DFT results

Q: What does r²SCAN+rVV10 give for C12H10Br2CdN4S2 [C2/c]?
A: The electrons per atom (filled shells, Cd 4d) is 10, the band centre from the valence band top (filled shells, Cd 4d) is -7.42 eV, the electrons per atom (filled shells, C 2p) is 2.5, the band centre from the valence band top (filled shells, C 2p) is -5.46 eV, the electrons per atom (filled shells, N 2p) is 3.3 and the band centre from the valence band top (filled shells, N 2p) is -4.61 eV.

Q: What does r²SCAN+U give for cubic perovskite BaFeO3?
A: The electrons per atom (filled shells, Ba 5p) is 5.9, the band centre from the Fermi level (filled shells, Ba 5p) is -9.90 eV, the electrons per atom (filled shells, Fe 3d) is 5.7, the band centre from the Fermi level (filled shells, Fe 3d) is -5.88 eV, the electrons per atom (filled shells, O 2p) is 5.1 and the band centre from the Fermi level (filled shells, O 2p) is -2.13 eV.

Task: estimate the r²SCAN+U result for Ba2CaCuNi2F14 [C2/c].
Answer: electrons per atom (filled shells, Ba 5p) 6.0, band centre from the valence band top (filled shells, Ba 5p) -9.68 eV, electrons per atom (filled shells, Cu 3d) 9.1, band centre from the valence band top (filled shells, Cu 3d) -2.52 eV, electrons per atom (filled shells, Ni 3d) 7.9 and band centre from the valence band top (filled shells, Ni 3d) -3.43 eV

Task: estimate the r²SCAN+U result for WP3O9 [Cc].
Answer: electrons per atom (filled shells, W 5d) 3.9, band centre from the valence band top (filled shells, W 5d) -2.62 eV, electrons per atom (filled shells, P 3p) 1.0, band centre from the valence band top (filled shells, P 3p) -7.58 eV, electrons per atom (filled shells, O 2p) 4.8 and band centre from the valence band top (filled shells, O 2p) -5.30 eV

Q: What does DFT-r2SCAN give for V10Ge6N [P-31m]?
A: The electrons per atom (filled shells, V 3d) is 4.0, the band centre from the Fermi level (filled shells, V 3d) is -2.04 eV, the electrons per atom (filled shells, Ge 4s) is 1.4, the band centre from the Fermi level (filled shells, Ge 4s) is -9.73 eV, the electrons per atom (filled shells, Ge 4p) is 3.1 and the band centre from the Fermi level (filled shells, Ge 4p) is -3.88 eV.

Task: estimate the r²SCAN+rVV10 result for C9H25IN3NaO [C2/m].
Answer: electrons per atom (filled shells, C 2p) 3.0, band centre from the valence band top (filled shells, C 2p) -5.28 eV, electrons per atom (filled shells, O 2p) 5.1, band centre from the valence band top (filled shells, O 2p) -5.01 eV, electrons per atom (filled shells, N 2p) 3.4 and band centre from the valence band top (filled shells, N 2p) -3.82 eV

Q: What does DFT-r2SCAN give for Ta2NbRh [Ama2]?
A: The electrons per atom (filled shells, Ta 5d) is 3.9, the band centre from the Fermi level (filled shells, Ta 5d) is -2.40 eV, the electrons per atom (filled shells, Nb 4d) is 4.3, the band centre from the Fermi level (filled shells, Nb 4d) is -2.38 eV, the electrons per atom (filled shells, Rh 4d) is 8.1 and the band centre from the Fermi level (filled shells, Rh 4d) is -3.36 eV.

Task: estimate the DFT-r2SCAN result for SrAlB3O6F2 [P21/c].
Answer: electrons per atom (filled shells, F 2p) 5.7 and band centre from the valence band top (filled shells, F 2p) -2.33 eV

Task: estimate the DFT-r2SCAN result for TiRh3Ga2 [P4/mmm].
Answer: electrons per atom (filled shells, Ga 4p) 2.1 and band centre from the Fermi level (filled shells, Ga 4p) -4.54 eV

Task: estimate the r²SCAN+rVV10 result for Cd(CH4N2S)2(SCN)2·2H2O [P-1].
Answer: electrons per atom (filled shells, N 2p) 4.0, band centre from the valence band top (filled shells, N 2p) -4.91 eV, electrons per atom (filled shells, H 1s) 0.4, band centre from the valence band top (filled shells, H 1s) -7.80 eV, electrons per atom (filled shells, S 3p) 4.4 and band centre from the valence band top (filled shells, S 3p) -1.89 eV

Task: estimate the r²SCAN+rVV10 result for OsBr3Cl [Cc].
Answer: electrons per atom (filled shells, Os 5d) 6.3, band centre from the valence band top (filled shells, Os 5d) -3.28 eV, electrons per atom (filled shells, Br 4p) 5.2, band centre from the valence band top (filled shells, Br 4p) -3.24 eV, electrons per atom (filled shells, Cl 3p) 5.3 and band centre from the valence band top (filled shells, Cl 3p) -3.43 eV

Q: What does DFT-r2SCAN give for LaMgAgAu [F-43m]?
A: The electrons per atom (filled shells, Au 5d) is 9.6 and the band centre from the Fermi level (filled shells, Au 5d) is -4.66 eV.

Q: What does DFT-r2SCAN give for Pb5(PO4)3Br [P63/m]?
A: The electrons per atom (filled shells, Pb 6s) is 1.9, the band centre from the valence band top (filled shells, Pb 6s) is -5.24 eV, the electrons per atom (filled shells, Pb 6p) is 0.9, the band centre from the valence band top (filled shells, Pb 6p) is -3.50 eV, the electrons per atom (filled shells, P 3p) is 1.0 and the band centre from the valence band top (filled shells, P 3p) is -5.09 eV.

Q: What does DFT-r2SCAN give for Sr2CaSn5 [Cmcm]?
A: The electrons per atom (filled shells, Sn 5s) is 1.6, the band centre from the Fermi level (filled shells, Sn 5s) is -7.10 eV, the electrons per atom (filled shells, Sn 5p) is 3.1 and the band centre from the Fermi level (filled shells, Sn 5p) is -2.41 eV.

Task: estimate the DFT-r2SCAN result for Ta4Nb3Sn [P4/mmm].
Answer: electrons per atom (filled shells, Ta 5d) 4.0, band centre from the Fermi level (filled shells, Ta 5d) -1.85 eV, electrons per atom (filled shells, Nb 4d) 4.3, band centre from the Fermi level (filled shells, Nb 4d) -1.82 eV, electrons per atom (filled shells, Sn 5s) 1.2 and band centre from the Fermi level (filled shells, Sn 5s) -8.63 eV

Q: What does r²SCAN+rVV10 give for HAsO2 [Pna21]?
A: The electrons per atom (filled shells, H 1s) is 0.3, the band centre from the valence band top (filled shells, H 1s) is -6.79 eV, the electrons per atom (filled shells, As 4s) is 1.4, the band centre from the valence band top (filled shells, As 4s) is -7.18 eV, the electrons per atom (filled shells, As 4p) is 1.7 and the band centre from the valence band top (filled shells, As 4p) is -3.93 eV.

Q: What does DFT-r2SCAN give for Ag3ZnGaAl [P21/m]?
A: The electrons per atom (filled shells, Ag 4d) is 9.8, the band centre from the Fermi level (filled shells, Ag 4d) is -5.49 eV, the electrons per atom (filled shells, Zn 3d) is 10, the band centre from the Fermi level (filled shells, Zn 3d) is -7.83 eV, the electrons per atom (filled shells, Ga 4s) is 1.2 and the band centre from the Fermi level (filled shells, Ga 4s) is -6.15 eV.

Task: estimate the DFT-r2SCAN result for La2RhSi [Amm2].
Answer: electrons per atom (filled shells, La 5d) 2.1, band centre from the Fermi level (filled shells, La 5d) -1.94 eV, electrons per atom (filled shells, La 4f) 0.2, band centre from the Fermi level (filled shells, La 4f) -1.50 eV, electrons per atom (filled shells, Rh 4d) 8.4 and band centre from the Fermi level (filled shells, Rh 4d) -2.48 eV

Task: estimate the DFT-r2SCAN result for Y2Co3Sn5 [Cmc21].
Answer: electrons per atom (filled shells, Sn 5p) 2.8 and band centre from the Fermi level (filled shells, Sn 5p) -3.18 eV

Q: What does r²SCAN+rVV10 give for BaAuF [Cmcm]?
A: The electrons per atom (filled shells, Ba 5p) is 6.0, the band centre from the Fermi level (filled shells, Ba 5p) is -13.34 eV, the electrons per atom (filled shells, Au 5d) is 9.9, the band centre from the Fermi level (filled shells, Au 5d) is -3.88 eV, the electrons per atom (filled shells, F 2p) is 5.7 and the band centre from the Fermi level (filled shells, F 2p) is -5.86 eV.

Q: What does DFT-r2SCAN give for La11Pd4Al9 [Cmmm]?
A: The electrons per atom (filled shells, Al 3p) is 2.0 and the band centre from the Fermi level (filled shells, Al 3p) is -1.62 eV.

Task: estimate the DFT-r2SCAN result for Pt2InGe2 [C2/m].
Answer: electrons per atom (filled shells, Pt 5d) 9.0, band centre from the Fermi level (filled shells, Pt 5d) -4.10 eV, electrons per atom (filled shells, In 5s) 1.3, band centre from the Fermi level (filled shells, In 5s) -5.30 eV, electrons per atom (filled shells, In 5p) 1.7 and band centre from the Fermi level (filled shells, In 5p) -4.56 eV

Task: estimate the DFT-r2SCAN result for Cu2Au5In [I4/mmm].
Answer: electrons per atom (filled shells, Cu 3d) 9.8, band centre from the Fermi level (filled shells, Cu 3d) -2.51 eV, electrons per atom (filled shells, Au 5d) 9.7, band centre from the Fermi level (filled shells, Au 5d) -4.73 eV, electrons per atom (filled shells, In 5s) 1.4 and band centre from the Fermi level (filled shells, In 5s) -6.33 eV

Q: What does DFT-r2SCAN give for Ag7PdF12 [R-3]?
A: The electrons per atom (filled shells, Ag 4d) is 9.8, the band centre from the Fermi level (filled shells, Ag 4d) is -1.87 eV, the electrons per atom (filled shells, Pd 4d) is 7.7, the band centre from the Fermi level (filled shells, Pd 4d) is -4.50 eV, the electrons per atom (filled shells, F 2p) is 5.6 and the band centre from the Fermi level (filled shells, F 2p) is -4.21 eV.